Au2AsS2 (C2/m) by r2SCAN+rVV10 → cell volume V 457.2 Å³, number of formula units Z 4
TiMoSi4 (Amm2, No. 38) by DFT-PBEsol → cell volume V (Z = 2) 166.2 Å³
(NH4)2Se4 (C2, No. 5) by r2SCAN+rVV10 → cell volume V 403.5 Å³, number of formula units Z 2
RbZnBr3 (C2/c, No. 15) by r2SCAN+rVV10 → cell volume V 1927 Å³, number of formula units Z 12
NaBaSbSe3 (P2_1/c, No. 14) by DFT-HSE06 → cell volume V 741.6 Å³, number of formula units Z 4
ordered TlHf0.125Ti0.875WO5F (Cm, No. 8) by r2SCANh → cell volume V 2189 Å³, number of atoms in the cell 144
AgSbSn2 (P4/mmm, No. 123) by DFT (LDA) → cell volume V 93.51 Å³, number of atoms in the cell 4, volume per atom 23.38 Å³
BaAgIn6 (P4/mmm) by WC → cell volume V 218.4 Å³, number of atoms in the cell 8